DFT results

Within derived from AMSET without the carriers' screening of phonons (r²SCAN's bands fitted to HSE06's, with spin-orbit coupling), and from the phonons' Boltzmann equation (r²SCAN+rVV10), Y₃CuGeSe₇ (P6₃) is found to have a peak figure of merit with electrons at 900 K for the lattice scaled from 300 K of 0.61.